First-principles data

FeSb3Sc5 (P63/mcm) / r²SCAN / magnetic moment per formula unit 0.11 μB
emplectite (BiCuS2) / r²SCAN+D3 / magnetic moment per formula unit 0.00 μB